Calculated properties

Compound & Space group & Functional & Result \\
\hline
YScO2Te & P21/m & r²SCAN & axial strain ε$_a$ (%) at a volume strain of 1% 0.46; per cent change in b-axis length for a unit-cell volume change of 1 per cent 0.33; percent change in lattice parameter c per 1% change in volume 0.28 \\
CuCaP$_2$O$_7$ & P2$_1$/c & r²SCAN & axial strain ε$_a$ (%) at a volume strain of 1% 0.32; per cent change in b-axis length for a unit-cell volume change of 1 per cent 0.24; percent change in lattice parameter c per 1% change in volume 0.32 \\
HfSrTeO$_6$ & P$\bar{3}$1c & r²SCAN & axial strain ε$_a$ (%) at a volume strain of 1% 0.13; percent change in lattice parameter c per 1% change in volume 0.73 \\
Sn$_2$SrAs$_2$ & R$\bar{3}$m & r2SCAN+rVV10 & axial strain ε$_a$ (%) at a volume strain of 1% 0.24; percent change in lattice parameter c per 1% change in volume 0.52 \\
AgCdAlTe3 & Cm & r2SCAN+rVV10 & axial strain ε$_a$ (%) at a volume strain of 1% 0.31; per cent change in b-axis length for a unit-cell volume change of 1 per cent 0.37; percent change in lattice parameter c per 1% change in volume 0.30 \\
ZnRhZr$_4$ & P4/mmm & r²SCAN & axial strain ε$_a$ (%) at a volume strain of 1% 0.28; percent change in lattice parameter c per 1% change in volume 0.44 \\